Ti2Al [Cmmm] by r2SCAN meta-GGA => mean atomic volume 16.6 Å^3/atom
NaLuS2 [R-3m] by HSE06 hybrid DFT => calculated Eg 3.23 eV
Zn2In(BO3)Br2 [R32] by r2SCAN meta-GGA => mean atomic volume 22.8 Å^3/atom
NbMo [Pm-3m] by DFT (PBEsol) => mean atomic volume 16.3 Å^3/atom